Computed values

1. NaTbO2 [No. 141]: r2SCAN elastic modulus c11 244 GPa, elastic modulus c12 93.9 GPa, elastic modulus c13 67.8 GPa, elastic modulus c33 107 GPa, elastic modulus c44 63.2 GPa, elastic modulus c66 75.9 GPa
2. K2NaLiSSe [No. 25], (100) in-plane biaxial strain of +0.5%: r2SCAN+D3(BJ) frequency of the lowest Γ-point optical mode (negative values denote imaginary frequencies) 80.81 cm-1, one-third of the trace of the high-frequency dielectric tensor 3.468, n_∞ (orientational average) 1.862
3. Ac6TeO12 [R-3]: r2SCAN shifted to the HSE06 gap RI at 589 nm (polarization ⊥ c) 1.96, refractive index n in the crystallographic c direction at λ = 589 nm 1.97
4. RbK(OH)Cl [No. 11]: r2SCAN Cl quadrupolar coupling constant C_Q (absolute value) 1.03 MHz, highest nuclear quadrupole resonance frequency of chlorine 0.534 MHz
5. MnPtCuGa [F-43m]: r2SCAN volume 13.8 Å3/atom
6. Ca2IrZn6 [P-3m1]: r2SCAN bulk modulus B_0 76 GPa
7. La2Sn2O7 pyrochlore, calculated at 600 K: r2SCAN cubic anharmonicity of the forces at classical thermal amplitudes as a percentage of the harmonic term 20, percentage contribution of four-phonon processes to the scattering of heat-carrying phonons 9, coherence contribution to lattice thermal conductivity in percent 15
8. GaTe [R-3m]: r2SCAN + spin-orbit coupling (remark: The undoped crystal's own electrons and holes change the coefficient by 10 μV/K or more up to 10¹⁸ per cm³ at 600 K and up to 10¹⁹ at 900 K, and the second set's often at heavier doping and lower temperature too. Those values, of which some even have their sign reversed, hang on the gap, and on giving electrons and holes the same relaxation time. r2SCAN usually makes a gap too narrow. HSE06 gives these bands a gap of 0.69 eV) intrinsic conductivity per unit relaxation time (σ/τ) at room temperature 0.0016 ×10¹⁸ per Ω m s, intrinsic conductivity per unit relaxation time (σ/τ) at T = 600 K 0.14 ×10¹⁸ per Ω m s, intrinsic conductivity per unit relaxation time (σ/τ) at T = 900 K 0.76 ×10¹⁸ per Ω m s
9. BaSi(PO4)2 [C2/m], N on O's site, site 8j at 0.02 0.25 0.33: r2SCAN with HSE06 band edges (remark: further charges may be stable) emission FWHM at room temperature for electron capture in charge state 0 0.90 eV
10. ZnTe [No. 186], N substituting for Te, Wyckoff site 2b, x = 1/3, y = 2/3, z = 0.47: r2SCAN+rVV10 with HSE06 band edges (0/−) CTL above the VBM 0.08 eV, (0/−) CTL below the CBM 2.24 eV
11. TiCoGa [R3m]: r2SCAN ρλ product along the least favorable axis 52.8 ×10⁻¹⁶ Ω m²
12. Na2PdIrF8 [P-1]: r2SCAN m_e* (DOS) 19 mₑ, CB effective density of states at room temperature 2e+21 cm^-3, gap to the next-higher conduction band in the same spin channel 1.01 eV, energy separation to the opposite-spin conduction band minimum 0.98 eV, hole eff. mass 23 mₑ, valence-band density-of-states effective mass 14 mₑ
13. LiGd2AsS2 [No. 71]: r2SCAN shifted to the HSE06 gap computed optical absorption onset relative to E_g 0.57 eV, photon energy at which the direct absorption coefficient reaches 10 μm⁻¹ 2.13 eV, ideal PCE at 0.5 μm absorber thickness (direct transitions only) 16.0 %
14. NiRu2Ga3(010) slab [No. 65], Ga termination above Ru: r2SCAN half the trace of the surface stress tensor (tensile positive) 3.8 N/m
15. cubic double perovskite Ba2MgReO6(111) slab, Mg termination above BaO3 and, on the other side, BaO3 termination above Re: r2SCAN mean E_surf 1.17 J/m2, mean direction-averaged surface stress (tensile positive) -0.5 N/m
16. CaCu3O4 [No. 65]: MACE-MPA-0 (machine-learned potential) bulk modulus B_0 96 GPa
17. CrCo2Ir [No. 38]: r2SCAN m(Ir) 0.47 μB
18. SrMgO2 [Pnma], at 600 K: r2SCAN cubic anharmonicity of the forces at classical thermal amplitudes as a percentage of the harmonic term 23, percentage contribution of four-phonon processes to the scattering of heat-carrying phonons 10, coherence contribution to lattice thermal conductivity in percent 16
19. AuSi [P63/mmc]: r2SCAN D_calc 10.43 g/cm³, mean nearest-neighbour distance 2.629 Å, cell parameter a 3.890 Å, c 5.468 Å, Si-site bond length averaged over the 6 nearest neighbours 2.629 Å
20. La4Cu3In [No. 25]: r2SCAN volume 26.7 Å3/atom
21. 4H-SiC, Ga–F complex (Ga_Si–F_C): r2SCAN metastable (2+/+) CTL above the VBM 1.20 eV, metastable (+/0) CTL above the VBM 1.18 eV
22. BaAuIn3 [No. 107], (110) in-plane biaxial strain of -1%: HSE06 computed energy band gap 0.00 eV
23. MgSnVCl6 [P-31c]: r2SCAN+U barycentre of the filled part of the Cl 3p band referenced to the valence band edge E_v -3.59 eV
24. Ag2ScBO4 [No. 82]: r2SCAN formation energy from the elements -1.96 eV/atom
25. Ca2LaTaO6 [Pc]: r2SCAN elastic modulus c11 234 GPa, elastic modulus c12 112 GPa, elastic modulus c13 90.6 GPa, elastic modulus c22 236 GPa, elastic modulus c23 86.3 GPa, elastic modulus c33 217 GPa
26. BaSrZn4 [No. 44]: r2SCAN D(E) averaged from about 0.2 eV below to about 0.2 eV above E_F 0.560 states/eV per atom, direction-averaged Drude plasma frequency 3.182 eV, directionally averaged resistivity–mean free path product 26.06 10⁻¹⁶ Ω m²
27. Ba2CdNpO6 [P21/c]: r2SCAN formation energy relative to the convex hull 0.0 meV atom⁻¹, cohesion energy 5.54 eV/atom, D_calc 7.53 g/cm³, DFT+SOC formation energy -2.918 eV/atom
28. Ti4GaSiC2 [P-6m2]: r2SCAN ε_2 at 3 eV excluding the intraband (Drude) term 13, ε_2 at 5 eV excluding the intraband (Drude) term 12
29. Sr2IrGa6 [No. 164]: r2SCAN unscreened Drude plasma energy 3.81 eV, lowest principal unscreened plasma frequency 3.74 eV, lowest plasmon energy 13.44 eV, −ε_1/ε_2 at 633 nm 0.53, total solar absorptance of an opaque surface 35 %, visible light transmission (VLT) through a 10 nm film 25 %
30. AlTaO4 [No. 12]: HSE06 minimum direct CB1–CB2 splitting near the CBM (HSE06, up to 5 eV) 0.39 eV
31. Ni2Mn3W(PO4)6 [No. 1]: HSE06 computed direct band gap 1.51 eV, computed energy gap including spin-orbit interaction 1.49 eV
32. Na2ZnSiO4 [No. 33]: r2SCAN shifted to the HSE06 gap photon energy at which the direct absorption coefficient reaches 1 μm⁻¹ 5.62 eV, computed optical absorption onset relative to E_g 0.55 eV, photon energy at which the direct absorption coefficient reaches 10 μm⁻¹ 6.26 eV, α_dir(589 nm) 0.00 per μm, ideal PCE at 0.5 μm absorber thickness (direct transitions only) 0.0 %